DFT results

Rb2TiP2 (rubidium titanium phosphide) (Ibam, No. 72) was studied in r2SCAN meta-GGA, where its total magnetic moment per formula unit equals 0.00 μB. CuIrO2 (R-3m) was studied in r2SCAN meta-GGA, where its total magnetic moment per formula unit equals 0.00 μB. Within r2SCAN meta-GGA, Cu2PdGeO5 (P63/mmc, No. 194) is found to have a total magnetic moment per formula unit of 0.00 μB. Within r²SCAN+rVV10, Fe2AsI (R3m, No. 160) (remark: another spin order may be lower) is found to have a total magnetic moment per formula unit of 5.49 μB. Within r2SCAN meta-GGA, the Mg-Ti-Pd compound MgTi2Pd2 (I4/mmm, No. 139) is found to have a total magnetic moment per formula unit of 0.00 μB. LiYCdAs2 (lithium yttrium cadmium arsenide) (P3m1, No. 156) was studied in r2SCAN meta-GGA, where its total magnetic moment per formula unit equals 0.00 μB. Within r²SCAN0, LiPF6 (Fm-3m, No. 225) is found to have a total magnetic moment per formula unit of 0.00 μB. AlMoO4 (aluminum molybdenum oxide) (C2/m, No. 12) was studied in DFT-LDA, where its total magnetic moment per formula unit equals 0.00 μB. Within r²SCAN+U, HgFePt2O6 (Cmmm) is found to have a total magnetic moment per formula unit of 0.00 μB. Within DFT-LDA, NaRuO3 (sodium ruthenium oxide) (R-3c, No. 167) is found to have a total magnetic moment per formula unit of 0.00 μB. Within r2SCAN meta-GGA, KAcO2 (potassium actinium oxide) (P63/mmc, No. 194) is found to have a total magnetic moment per formula unit of 0.00 μB. Within rSCAN, CsCl-type BeCo is found to have a total magnetic moment per formula unit of 0.45 μB. the Co-Au compound CoAu3 (Pm-3m, No. 221) was studied in GGA-PBEsol (remark: not the ground state), where its total magnetic moment per formula unit equals 1.51 μB. Within r2SCAN meta-GGA, the Ba-Mg-In compound Ba8MgIn2 (Immm, No. 71) is found to have a total magnetic moment per formula unit of 2.07 μB. Sr12Pb4Po3Te13 (Im-3m) was studied in r²SCAN+rVV10, where its total magnetic moment per formula unit equals 0.00 μB. CsInO2 (cesium indium oxide) (I-42d, No. 122) was studied in r2SCAN meta-GGA, where its total magnetic moment per formula unit equals 0.00 μB.